## trigonal BaSi2, +1.5% biaxial strain in the (0001) plane
rMS-RPBEl results
density of states within about 0.2 eV of the Fermi energy: 0.279 states/eV per atom
⟨vF⟩: 5.581 10⁵ m/s
strain-induced change in total energy: 4.656 meV atom⁻¹
half-trace of the in-plane stress tensor (compression negative): 1.919 GPa

## LaYC (space group Pmmn)
r²SCAN+rVV10 results
μ_0M_s: 0.023 T
spin polarisation P(EF): -28 %

## MgSb2O6 (space group P42/mnm), electrons
r²SCAN + SOC results
thermopower at 300 K for a doping level of 1e+18 cm⁻³: -342 uV/K
thermopower at 300 K for a doping level of 1e+19 cm⁻³: -159 uV/K
thermopower at 300 K for a doping level of 1e+20 cm⁻³: -44 uV/K

## La2Mg4NiRu (space group Amm2)
r2SCAN meta-GGA results
shear modulus: 18.2 GPa
Young's modulus E: 49.0 GPa
Poisson's coefficient ν: 0.34
mass density: 4.89 g/cm³
bulk modulus −V(∂P/∂V): 50.3 GPa
Ranganathan–Ostoja-Starzewski anisotropy index: 4.3

## PdSb2O6 (space group P-31m)
r2SCAN meta-GGA results
in-plane (ab) electron effective mass: 2.7 mₑ
c-axis electron effective mass: 2.8 mₑ

## epsilon-Fe2O3, at 600 K
r²SCAN+U results
frequency below which phonons contribute 50% of κL: 62 cm^-1
frequency below which phonons contribute 90% of κL: 211 cm^-1

## HoCuPb (space group P63mc)
r2SCAN meta-GGA results
lightness in the CIE L*a*b* color space: 80
CIE a*: 0.00
b* (CIELAB color): 7
metric chroma C*ab: 7

## Y3AlGeO8 (space group Cm)
optPBE-vdW results
me*: 0.49 mₑ

## ordered Sn0.375Ge0.625 (space group Cm)
HSE06 hybrid DFT results
remark: doubtful: it includes the strain energy of another functional's geometry
formation energy from the elements: 0.1 eV per atom

## Fe5Ir4 (space group I4/mmm)
r2SCAN meta-GGA results
shear modulus: 95.5 GPa
Young's modulus E: 252 GPa
Poisson's coefficient ν: 0.32
mass density: 14.7 g/cm³
bulk modulus −V(∂P/∂V): 229 GPa
Ranganathan–Ostoja-Starzewski anisotropy index: 0.76

## Cd3ZnS4 (space group Pm), neutral S interstitial, 32-atom cell
HSE06 hybrid DFT results
computed maximum bandgap in the neighbourhood of the Fermi energy: 1.712 eV
computed gap between the highest occupied and lowest unoccupied levels: 1.712 eV

## Pt3Cu2 (space group R-3m), at 8 GPa
MEAM (force field) results
minimum optical phonon frequency ω_min at the Γ point (imaginary modes negative): 46.79 cm^-1

## Sc2ZrAl5 (space group I4/mmm)
r2SCAN meta-GGA results
width of the hyperbolic frequency range: 0.00 eV
average interband dielectric loss factor ε″ over the 800–2500 nm band: 25

## Ge2N3H (space group P-3)
HSE06 hybrid DFT results
computed minimum vertical gap between the valence and conduction bands: 4.10 eV

## Mn2FeInN (space group P4/mmm), neutral vacant Mn site (Va_{Mn}), 30-atom cell
r2SCAN meta-GGA results
mean outward relaxation of the nearest neighbours around the defect: 0.064 Å
largest displacement of a host atom: 0.115 Å

## ZnSiSe (space group P3m1)
DFT (PBEsol) results
volume per atom: 18 Å3/atom

## Y2Cr3O12 (space group P-1)
r2SCAN meta-GGA results
ΔE_hull: 31 meV atom⁻¹
crystal binding energy relative to isolated atoms: 5.56 eV per atom
mass density: 3.99 g/cm³

## Cu3NiO(PO4)2 (space group P21/c)
r²SCAN+U results
elastic constant C46: 1.7 GPa

## Mg2TiPt3 (space group P4/mmm)
r2SCAN meta-GGA results
absolute local spin moment on Ti including SOC: 0.53 μ_B
total spin magnetic moment with spin-orbit coupling: 0.67 μB per formula unit

## hexagonal Ru (10-10) on top of monoclinic Ba2ZnO3 (001)
r²SCAN+rVV10 results
remark: this method failed a lab check: work of separation
work of interfacial separation: 1.50 J/m²

## ordered ScGa1.5Al1.5 (space group Pmmm)
r2SCAN meta-GGA results
elastic constant C44: 66.9 GPa
elastic constant C55: 62.0 GPa
elastic constant C66: 63.1 GPa

## PdV2Se6 (space group C2/m)
r²SCAN+rVV10 results
formation energy from the elements: -0.6 eV per atom

## FeTe6O13 (space group P-1)
HSE06 hybrid DFT results
highest Fe on-site moment magnitude within atom-centered spheres: 3.49 μ_B

## Ba4N2HCl (space group R-3m)
PBE0 results
minimum optical phonon frequency ω_min at the Γ point (imaginary modes negative): 25.82 cm^-1